Q: What does DFT (r2SCAN) give for Ga2 Ge1 La1 Pt1 (Fmm2, No. 42)?
A: The volume of the unit cell (20 atoms) is 402.4 Å³ and the volume per atom is 20.12 Å³.